r2SCAN run on Pb3MgNb2O9 in Cm finished: cell volume V = 406.2 Å³, number of atoms in the cell = 30, volume per atom = 13.54 Å³
r2SCAN run on Sr3Mg4Si4 in I4/mmm finished: cell volume V (22 atoms) = 535.3 Å³
rSCAN run on CuAl in P4/mmm finished: cell volume V (2 atoms) = 26.22 Å³, volume per atom = 13.11 Å³
PBEsol run on In3AlP3Sb in R3m finished: cell volume V (hexagonal axes) = 626.2 Å³, number of formula units Z = 3, volume per atom = 26.09 Å³
PET-OMAD-S (machine-learned potential) run on Sn3C in Pmn21 finished: cell volume V (Z = 2) = 191.6 Å³, volume per atom = 23.95 Å³
HSE06 run on matlockite-type SrFBr finished: cell volume V (6 atoms) = 133.5 Å³, volume per atom = 22.24 Å³
r2SCAN+rVV10 run on ZrSiC2 in P63mc finished: cell volume V = 106.1 Å³, number of formula units Z = 2
PET-OMat-S (machine-learned potential) run on Si8C3Ge5 in Cm finished: cell volume V = 544.7 Å³, number of formula units Z = 2
PET-OMat-S (machine-learned potential) run on Li2BaSrBi2 in P-3m1 finished: cell volume V = 191.2 Å³, number of formula units Z = 1, volume per atom = 31.87 Å³
PBE+D3(BJ) run on In2TeSe in Cm finished: cell volume V = 777.1 Å³, number of formula units Z = 6
r2SCAN run on Cs2HfZrTe6 in Fm-3m finished: cell volume V = 1486 Å³, number of atoms in the cell = 40, volume per atom = 37.15 Å³
WC run on ZrTiSi2 in P21/m finished: cell volume V = 129.0 Å³, number of atoms in the cell = 8
r2SCAN run on Cr3Si-type Nb3Pt finished: cell volume V = 138.3 Å³, number of formula units Z = 2, volume per atom = 17.28 Å³
LDA run on BaCuSn in P63/mmc finished: cell volume V (6 atoms) = 167.6 Å³, volume per atom = 27.93 Å³
PBEsol run on Ca2O3(BrO3)3 in P1 finished: cell volume V (Z = 1) = 246.7 Å³, volume per atom = 14.51 Å³
r2SCAN+rVV10 run on SrCaSb in I4/mmm finished: cell volume V = 409.3 Å³, number of atoms in the cell = 12
PBE run on Na5SnSb in R3m finished: cell volume V (hexagonal axes, 21 atoms) = 580.9 Å³, volume per atom = 27.66 Å³
LDA run on In2BrI in Amm2 finished: cell volume V = 251.4 Å³, number of atoms in the cell = 8, volume per atom = 31.42 Å³
r2SCAN run on Hg2GeSe4 in I-42m finished: cell volume V (14 atoms) = 402.9 Å³
LDA run on Sr2HfZrO6 in P4/mbm finished: cell volume V = 264.2 Å³, number of formula units Z = 2
HSE06 run on SrAcAlSnO6 in R3 finished: cell volume V (hexagonal axes) = 368.1 Å³, number of atoms in the cell = 30
r2SCAN run on CaAuAs in P63/mmc finished: cell volume V = 134.2 Å³, number of formula units Z = 2
r2SCAN+rVV10 run on B20 CoSi in P213 finished: cell volume V (Z = 4) = 83.76 Å³
r2SCAN run on Hf10Ga3PbSnC6 in P3m1 finished: cell volume V = 344.0 Å³, number of atoms in the cell = 21, volume per atom = 16.38 Å³